DFT results

* MnSn$_2$TaO$_8$ (Immm): DFT (PBEsol) conventional cell volume (48 atoms) 557.9 Å³
* Ge2Sb2Se5 (Cm): DFT (PBE) volume of the conventional unit cell 486.1 Å³, number of formula units Z 2
* Cu$_3$Ge (Pm$\bar{3}$m): PET-OMAD-S (machine-learned potential) cell volume 48.92 Å³, number of atoms in the cell 4, volume per atom 12.23 Å³
* Y$_3$Al$_5$S$_{12}$ (Ia$\bar{3}$d): r2SCAN meta-GGA unit cell volume (Z = 8) 3286 Å³, volume per atom 20.54 Å³
* MgPb$_2$S$_2$Se (P3m1): SevenNet-l3i5 (machine-learned potential) unit cell volume 194.3 Å³, number of formula units Z 1
* BSeF (R3m): r²SCAN+rVV10 cell volume (hexagonal axes) 142.7 Å³, number of formula units Z 3
* Hf6IrN4 (Cmcm): r2SCAN meta-GGA unit-cell volume (Z = 4) 605.4 Å³
* TiSO$_5$ (Pnma): PET-OMAD-S+D3(BJ) (machine-learned potential) conventional cell volume 379.3 Å³, number of atoms in the cell 28